Simulation summary

1. AgV2Br6 (space group P-31m, #162): r2SCAN+U+rVV10 Vzz at the Ag nucleus -1.17 ×10²¹ V/m², EFG asymmetry parameter η at the Ag site 0.04, Vzz at the V nucleus 3.15 ×10²¹ V/m², EFG asymmetry parameter η at the V site 0.65, V NQCC (absolute value) 3.95 MHz, highest NQR transition frequency for V 0.810 MHz
2. NbPd2Zn3 (space group P4/mmm, #123): DFT (r2SCAN) Vzz at the Nb nucleus 6.92 ×10²¹ V/m², EFG asymmetry parameter η at the Nb site 0.00, Nb NQCC (absolute value) 53.5 MHz, highest NQR transition frequency for Nb 8.92 MHz, Vzz at the Pd nucleus 2.98 ×10²¹ V/m², EFG asymmetry parameter η at the Pd site 0.00
3. Sc6Al2N (space group Fm-3m): DFT (r2SCAN) Vzz at the Sc nucleus -4.37 ×10²¹ V/m², EFG asymmetry parameter η at the Sc site 0.00, Sc NQCC (absolute value) 23.3 MHz, highest NQR transition frequency for Sc 4.98 MHz, Vzz at the Al nucleus 0.00 ×10²¹ V/m², Vzz at the N nucleus 0.00 ×10²¹ V/m²
4. KAl2O2(PO4) (space group C2/c, #15): DFT (r2SCAN) Vzz at the K nucleus 2.34 ×10²¹ V/m², EFG asymmetry parameter η at the K site 0.50, K NQCC (absolute value) 3.42 MHz, highest NQR transition frequency for K 1.78 MHz, Vzz at the Al nucleus -1.38 ×10²¹ V/m², EFG asymmetry parameter η at the Al site 0.77
5. FeSb2F8 (space group P-1, #2): r2SCAN+U+rVV10 Vzz at the Fe nucleus 17.1 ×10²¹ V/m², EFG asymmetry parameter η at the Fe site 0.07, Vzz at the Sb nucleus -31.4 ×10²¹ V/m², EFG asymmetry parameter η at the Sb site 0.11, Sb NQCC (absolute value) 412 MHz, highest NQR transition frequency for Sb 123 MHz
6. La2Pd4Ge3As (space group P4mm): DFT (r2SCAN) Vzz at the As nucleus 11.7 ×10²¹ V/m², EFG asymmetry parameter η at the As site 0.00, As NQCC (absolute value) 88.1 MHz, highest NQR transition frequency for As 44.0 MHz
7. Ca2RuIrSi2 (space group P-4m2, #115): DFT (r2SCAN) Vzz at the Si nucleus -0.43 ×10²¹ V/m²
8. Sr3Zn2Ge4 (space group C2/m, #12): DFT (r2SCAN) Vzz at the Zn nucleus 7.52 ×10²¹ V/m², EFG asymmetry parameter η at the Zn site 0.23, Zn NQCC (absolute value) 22.2 MHz, highest NQR transition frequency for Zn 6.59 MHz